Simulation summary

Crystal  Symmetry  Functional  L*  CIELAB a*  CIELAB b* (+ yellow, − blue)  CIELAB chroma
ZnCu6Mg5  Immm, no. 71  r²SCAN  89  -6  -3  6
Zn5NiLa6  Immm, no. 71  r²SCAN  82  -4  -1  4